| Compound | Space group | Case | Theory | Remark | Result |
|---|---|---|---|---|---|
| HfO2 | Pca21 | substitutional W on the Hf site | PBE0 | some electrons of W_Hf(-4) may be the host's own | transition level above valence band (-3/-4) 5.84 eV |
| Cu2SiSe3 | Cc | Al on Si's site | r²SCAN with HSE06 band edges | - | transition level above valence band (0/-1) 0.05 eV; transition level below conduction band (0/-1) 1.35 eV |
| AuAlTe2 | P42/m | Te vacancy | DD-RSH-CAM | further charges may be stable | transition level above valence band (+2/0) 0.46 eV; transition level below conduction band (+2/0) 2.35 eV |
| 4H-SiC | - | complex formed by a N interstitial and substitutional P on the C site | r2SCAN meta-GGA | - | transition level above valence band (+2/0) 0.48 eV |
| DyMoO4Cl | C2/m | vacant O site, Wyckoff 4i, at 0.46 0 0.2 in direct coordinates | HSE06 hybrid DFT | further charges may be stable; 4f levels left out | transition level above valence band (+2/+1) 2.23 eV; transition level below conduction band (+2/+1) 1.57 eV; transition level above valence band (+1/0) 3.32 eV; transition level below conduction band (+1/0) 0.48 eV |
| Hf2ZrPt4Sb4 | I-42m | O on Sb's site, site 4c at 0 0.5 0 | HSE06 hybrid DFT | further charges may be stable | transition level above valence band (0/-1) 0.73 eV; transition level below conduction band (0/-1) 0.74 eV; transition level above valence band (-1/-2) 1.18 eV; transition level below conduction band (-1/-2) 0.28 eV |
| carlfriesite (CaTe3O8) | - | vacant Te site, crystallographic site 8f, atomic coordinates (0.22, 0.09, 0.86) | HSE06 hybrid DFT | - | transition level above valence band (-2/-4) 1.79 eV; transition level below conduction band (-2/-4) 1.91 eV |
| ordered SrSe0.75S0.25 | R-3m | substitutional Br on the Se site, Wyckoff 6c, x = 0, y = 0, z = 0.25 | HSE06 hybrid DFT | - | transition level above valence band (+1/0) 3.04 eV; transition level below conduction band (+1/0) 0.05 eV |